Simulation summary

gallium bismuthide (GaBi) (I4/m) was studied in PET-OMAD-S (machine-learned potential), where its unit cell volume (Z = 8) equals 404.7 Å³.